Calculated properties

DFT (r2SCAN) predicts that Y2NiZn3 (Pmm2) has a unit cell volume of 115.4 Å³, a number of atoms in the cell of 6 and a volume per atom of 19.23 Å³.

DFT (r2SCAN) predicts that Ba2ZrO3 (Immm, no. 71) has a cell volume of 230.2 Å³ and a number of formula units Z of 2.

MACE-MPA-0 (machine-learned potential) predicts that lacunar spinel V4GaSe8 (F-43m, no. 216) has a conventional cell volume of 1083 Å³ and a number of formula units Z of 4.

DFT (r2SCAN) predicts that YNi3Sn2 (P-62m, no. 189) has a conventional cell volume of 310.7 Å³, a number of formula units Z of 3 and a volume per atom of 17.26 Å³.

r2SCAN+rVV10 predicts that Cs3TbTm2Se6 (C2/m, no. 12) has a cell volume V of 751.2 Å³, a number of formula units Z of 2 and a volume per atom of 31.30 Å³.

DFT (r2SCAN) gives La3Os2O10 (C2/m) a unit cell volume (Z = 2) of 395.4 Å³.

DFT (LDA) gives BaHg (R-3m) a conventional cell volume (hexagonal axes, Z = 3) of 196.7 Å³.

DFT (r2SCAN) predicts that Ti2GaB3 (Imm2, no. 44) has a unit cell volume of 124.8 Å³ and a number of atoms in the cell of 12.

r2SCAN+U gives NaMgVO4 (Pnma, no. 62) a volume of the conventional unit cell of 329.8 Å³ and a number of atoms in the cell of 28.

GAM predicts that TaVSi2As2 (P4mm, no. 99) has a volume of the unit cell (6 atoms) of 86.16 Å³.

DFT-PBE predicts that BaCrF6 (R-3m, no. 166) has a unit cell volume (hexagonal axes, 24 atoms) of 349.7 Å³.

DFT (r2SCAN) gives Zr2FeZn (Cmmm) a unit cell volume (Z = 2) of 140.6 Å³ and a volume per atom of 17.57 Å³.